Calculated properties

| Formula | Space group | Functional | Result |
|---|---|---|---|
| In₂Ba₃Se₆ | C2/c | r2SCAN+rVV10 | E_above_hull 36 meV per atom; E_coh 4.20 eV/atom; mass density 5.31 g/cm^3 |
| Tl2PdCl6 | Fm-3m | r2SCAN+rVV10 | E_above_hull 0.0 meV per atom; E_coh 2.87 eV/atom; mass density 5.35 g/cm^3; formation energy per atom including spin-orbit coupling -0.940 eV/atom |
| C₁₄H₂₀CuN₁₀O₈ | P-1 | r2SCAN+rVV10 | E_above_hull 385 meV per atom; E_coh 4.51 eV/atom; mass density 1.79 g/cm^3 |
| RuBiSr₂O₆ | C2/m | r²SCAN | E_above_hull 35 meV per atom; E_coh 4.95 eV/atom; mass density 6.75 g/cm^3; formation energy per atom including spin-orbit coupling -1.978 eV/atom |
| RbBrO₃ | R3m | r²SCAN | E_above_hull 134 meV per atom; E_coh 2.80 eV/atom; mass density 3.94 g/cm^3 |
| Cs2ThCl8 | C2/m | r2SCAN+rVV10 | E_above_hull 67 meV per atom; E_coh 3.75 eV/atom; mass density 3.37 g/cm^3; formation energy per atom including spin-orbit coupling -2.075 eV/atom |
| Pb₇Br₂F₁₂ | P-6 | r²SCAN | E_above_hull 0.0 meV per atom; E_coh 3.93 eV/atom; mass density 8.21 g/cm^3; formation energy per atom including spin-orbit coupling -2.241 eV/atom |
| Ga₂YBa₃O₈ | C2/m | r²SCAN | E_above_hull 66 meV per atom; E_coh 5.49 eV/atom; mass density 5.57 g/cm^3 |
| SnZnSr₂O₅ | Cmc2₁ | r²SCAN | E_above_hull 67 meV per atom; E_coh 4.85 eV/atom; mass density 5.91 g/cm^3; formation energy per atom including spin-orbit coupling -2.349 eV/atom |
| Cs4FeSbCl12 | P4/mmm | r2SCAN+U+rVV10 | E_above_hull 0.0 meV per atom; mass density 3.54 g/cm^3; formation energy per atom including spin-orbit coupling -1.641 eV/atom |
| ULiGeO₅ | C2/c | r2SCAN+U | E_above_hull 43 meV per atom; mass density 5.97 g/cm^3 |
| CsMo2O2(PO4)(P2O7) | P2/c | r2SCAN+U | E_above_hull 0.0 meV per atom; mass density 3.61 g/cm^3 |